Calculated properties

LuCu₆O₈ in Fm3̄m; r2SCAN meta-GGA; absorptance averaged over the solar spectrum in the opaque limit: 74 %; visible light transmittance of a 10 nm film: 67 %; average imaginary part of the interband relative permittivity (800–2500 nm): 8.1
BaSn2 in P-3m1; r2SCAN meta-GGA; absorptance averaged over the solar spectrum in the opaque limit: 53 %; visible light transmittance of a 10 nm film: 21 %; width of the hyperbolic frequency range: 0.00 eV; average imaginary part of the interband relative permittivity (800–2500 nm): 13
YbMg₂Sb₂ in P3̄m1; r2SCAN+rVV10; absorptance averaged over the solar spectrum in the opaque limit: 67 %; visible light transmittance of a 10 nm film: 58 %; width of the hyperbolic frequency range: 0.00 eV; average imaginary part of the interband relative permittivity (800–2500 nm): 3.1
HfTe₅ in Cmcm; r2SCAN+rVV10; absorptance averaged over the solar spectrum in the opaque limit: 53 %; visible light transmittance of a 10 nm film: 47 %; width of the hyperbolic frequency range: 0.00 eV; average imaginary part of the interband relative permittivity (800–2500 nm): 32
BaSrAu₂As₂ in P3̄m1; r2SCAN+rVV10; absorptance averaged over the solar spectrum in the opaque limit: 60 %; visible light transmittance of a 10 nm film: 28 %; width of the hyperbolic frequency range: 0.00 eV; average imaginary part of the interband relative permittivity (800–2500 nm): 8.8
Sr₂MgSn₂ in C2/m; r2SCAN meta-GGA; absorptance averaged over the solar spectrum in the opaque limit: 52 %; visible light transmittance of a 10 nm film: 20 %; width of the hyperbolic frequency range: 0.00 eV; average imaginary part of the interband relative permittivity (800–2500 nm): 11
TiIr₂Be in Fm3̄m; r2SCAN meta-GGA; absorptance averaged over the solar spectrum in the opaque limit: 45 %; visible light transmittance of a 10 nm film: 13 %; average imaginary part of the interband relative permittivity (800–2500 nm): 19
TiSeS in P2/m; r2SCAN+rVV10; absorptance averaged over the solar spectrum in the opaque limit: 60 %; visible light transmittance of a 10 nm film: 43 %; width of the hyperbolic frequency range: 0.00 eV; average imaginary part of the interband relative permittivity (800–2500 nm): 12
BiSbTe in Pnma; r2SCAN+rVV10; absorptance averaged over the solar spectrum in the opaque limit: 43 %; visible light transmittance of a 10 nm film: 16 %; width of the hyperbolic frequency range: 0.00 eV; average imaginary part of the interband relative permittivity (800–2500 nm): 21
GaGeSb in R-3m; r2SCAN+rVV10; absorptance averaged over the solar spectrum in the opaque limit: 58 %; visible light transmittance of a 10 nm film: 25 %; width of the hyperbolic frequency range: 0.00 eV; average imaginary part of the interband relative permittivity (800–2500 nm): 2.6
CsCuZrTeS₂ in Cmcm; r2SCAN+rVV10; absorptance averaged over the solar spectrum in the opaque limit: 70 %; visible light transmittance of a 10 nm film: 48 %; width of the hyperbolic frequency range: 0.00 eV; average imaginary part of the interband relative permittivity (800–2500 nm): 1.3
ThAs2 in Pnma; r2SCAN meta-GGA; absorptance averaged over the solar spectrum in the opaque limit: 50 %; visible light transmittance of a 10 nm film: 17 %; width of the hyperbolic frequency range: 0.00 eV; average imaginary part of the interband relative permittivity (800–2500 nm): 14